triclinic Sr₂Nb₂O₇ (P1̄) by r2SCAN meta-GGA → compression modulus 79 GPa
tetragonal Sc₄Rh₅In (P4/mmm) by PET-OMAD-S+D3(BJ) (machine-learned potential) → compression modulus 159 GPa
orthorhombic Gd₃RuO₇ (Cmcm) by r2SCAN meta-GGA → compression modulus 148 GPa
Pd6SnSb (P4/mmm) by r2SCAN meta-GGA → compression modulus 162 GPa
olivine-type BeAl₂O₄ by BLYP → compression modulus 206 GPa [experiment: bulk modulus = 240 GPa (chrysoberyl, single crystal, 298 K, adiabatic)]
Be (Im-3m) by r2SCAN meta-GGA → compression modulus 134 GPa [experiment: Be (hcp, P63/mmc): bulk modulus = 110 GPa (298 K, annealed)]
orthorhombic MgRhSi₃ (Imm2) by r2SCAN meta-GGA → compression modulus 112 GPa
tetragonal SrYRu₂Si₂ (P4mm) by r2SCAN meta-GGA → compression modulus 56 GPa
hexagonal LaCuP (P6₃/mmc), constrained to the LaPdP lattice by DFT (PBEsol) → compression modulus 79 GPa
cubic Co₃In₇ (Im3̄m) by r2SCAN meta-GGA → compression modulus 75 GPa
orthorhombic Pd₃Se₂ (Cmcm) by r2SCAN meta-GGA → compression modulus 128 GPa
Fe3PtCo2 (Cmmm) by DFT (PBEsol) → compression modulus 202 GPa
hexagonal HfCuGa (P6₃/mmc) by r2SCAN meta-GGA → compression modulus 141 GPa
rhombohedral Li₃Sc₅S₈ (R3̄m) by r2SCAN meta-GGA → compression modulus 75 GPa
trigonal Hf₂Pt₄InSn (P3̄m1) by r2SCAN meta-GGA → compression modulus 187 GPa
GaAlBP3 (Cm), on the lattice of GaAlBAs3 by r2SCAN meta-GGA → compression modulus 59 GPa
monoclinic Ir₂B₃ (C2/m) by r2SCAN meta-GGA → compression modulus 243 GPa
orthorhombic Sc₂AgZn₃ (Fmmm) by r2SCAN meta-GGA → compression modulus 87 GPa
tetragonal NbS (I4₁md) by DFT (PBEsol) → compression modulus 200 GPa
tetragonal Li₂CeMnO₄ (I4̄m2) by r2SCAN+U → compression modulus 93 GPa
hexagonal HfAuZn₄ (P6/mmm) by r2SCAN meta-GGA → compression modulus 120 GPa
orthorhombic ordered PdNiSn₀.₂₅Ge₀.₇₅ (Fmm2) by MACE-MPA-0 (machine-learned potential) → compression modulus 148 GPa
La2Pd4ZnGe3 (P-4m2) by r2SCAN meta-GGA → compression modulus 115 GPa
Ba3SrTa2O9 (P-3m1) by r2SCAN meta-GGA → compression modulus 109 GPa